Formula & Space group & Theory & Result & experiment \\
\hline
InPd2Sb & Fm-3m, no. 225 & DFT (r2SCAN) & density ρ 10.10 g/cm³; crystal binding energy relative to isolated atoms 3.60 eV per atom; total density of states (TDOS) at E_F 0.41 per eV per atom & - \\
LaScSe3 & Cmcm, no. 63 & r2SCAN+D4 & density ρ 5.58 g/cm³; energy relative to competing phases -8 meV per atom & - \\
CdFe2S4 & Pban, no. 50 & DFT (r2SCAN) & density ρ 3.37 g/cm³; energy relative to competing phases 82 meV per atom; crystal binding energy relative to isolated atoms 3.71 eV per atom & - \\
NaPSn & R3m, no. 160 & DFT (r2SCAN) & density ρ 3.70 g/cm³; energy relative to competing phases 12 meV per atom & - \\
CClEr & C2/m, no. 12 & r2SCAN+rVV10 & density ρ 6.26 g/cm³; energy relative to competing phases 37 meV per atom; total density of states (TDOS) at E_F 0.22 per eV per atom & - \\
Ge2LuRu3 & P6/mmm, no. 191 & DFT (r2SCAN) & density ρ 10.40 g/cm³; energy relative to competing phases 138 meV per atom; crystal binding energy relative to isolated atoms 5.55 eV per atom; total density of states (TDOS) at E_F 0.66 per eV per atom & - \\
AsCoV & Pnma, no. 62 & DFT (r2SCAN) & density ρ 7.95 g/cm³; energy relative to competing phases -5 meV per atom; crystal binding energy relative to isolated atoms 4.53 eV per atom & - \\
AgBi2Sr & I4/mmm, no. 139 & r2SCAN+rVV10 & density ρ 8.80 g/cm³; energy relative to competing phases 58 meV per atom; crystal binding energy relative to isolated atoms 3.04 eV per atom; total density of states (TDOS) at E_F 0.56 per eV per atom & - \\
BaHNSr & R3m, no. 160 & r2SCAN+rVV10 & density ρ 4.72 g/cm³; energy relative to competing phases 13 meV per atom; crystal binding energy relative to isolated atoms 3.58 eV per atom & - \\
NaSrTiOsO6 & C2/m & r2SCAN+U & density ρ 6.33 g/cm³; energy relative to competing phases 6 meV per atom; total density of states (TDOS) at E_F 0.05 per eV per atom & - \\
Li5AuN2 & C2/m & DFT (r2SCAN) & density ρ 4.81 g/cm³; energy relative to competing phases 17 meV per atom; crystal binding energy relative to isolated atoms 3.05 eV per atom & - \\
CuLa2O6Ti & P21/c, no. 14 & r2SCAN+U & density ρ 6.54 g/cm³; energy relative to competing phases 12 meV per atom & - \\
Li2GaAlS4 & Pc & DFT (PBE) & density ρ 2.43 g/cm³; energy relative to competing phases 1 meV per atom; crystal binding energy relative to isolated atoms 3.86 eV per atom & - \\
CsNbCl3 & Fd-3m & r2SCAN+rVV10 & density ρ 3.52 g/cm³; energy relative to competing phases 293 meV per atom; crystal binding energy relative to isolated atoms 3.89 eV per atom; total density of states (TDOS) at E_F 0.05 per eV per atom & - \\
GeNa4O5 & P-1, no. 2 & DFT (r2SCAN) & density ρ 2.98 g/cm³; crystal binding energy relative to isolated atoms 3.84 eV per atom & - \\
MgNi4Sm & F-43m, no. 216 & DFT (r2SCAN) & density ρ 7.99 g/cm³; energy relative to competing phases -37 meV per atom; total density of states (TDOS) at E_F 0.56 per eV per atom & - \\
Au3Ca2In & R-3m, no. 166 & DFT (r2SCAN) & density ρ 9.83 g/cm³; crystal binding energy relative to isolated atoms 3.46 eV per atom; total density of states (TDOS) at E_F 0.49 per eV per atom & - \\
CGePbSi & I212121, no. 24 & DFT (PBEsol) & density ρ 7.032 g/cm³; mean nearest-neighbour distance 2.154 Å; cell length a 5.155 Å; b 5.501 Å; unit-cell parameter c 10.66 Å; average nearest-neighbor distance around Ge (CN = 4) 2.547 Å & - \\
BiBr2O2Y & Pmma, no. 51 & r2SCAN+rVV10 & density ρ 6.62 g/cm³; energy relative to competing phases 6 meV per atom; crystal binding energy relative to isolated atoms 4.87 eV per atom & - \\
Th3Pt3Sb4 & I-43d & DFT (PBE) & density ρ 11.91 g/cm³; energy relative to competing phases -206 meV per atom; crystal binding energy relative to isolated atoms 5.76 eV per atom & - \\
LaHfRh2 & Cmcm & r2SCAN+rVV10 & density ρ 10.72 g/cm³; crystal binding energy relative to isolated atoms 6.46 eV per atom; total density of states (TDOS) at E_F 0.57 per eV per atom & - \\
FeNiPt2 & P4/mmm, no. 123 & DFT (r2SCAN) & density ρ 15.49 g/cm³; energy relative to competing phases -25 meV per atom; crystal binding energy relative to isolated atoms 5.47 eV per atom; total density of states (TDOS) at E_F 0.54 per eV per atom & density = 15.39 g/cm³ (ferronickelplatinum) \\
CsNaCdTe2 & I-4m2 & DFT (r2SCAN) & density ρ 4.71 g/cm³; energy relative to competing phases -7 meV per atom; crystal binding energy relative to isolated atoms 2.49 eV per atom & - \\
(N3S4)(Br3) & P21/m & r2SCAN+D4 & density ρ 2.67 g/cm³; energy relative to competing phases 347 meV per atom & - \\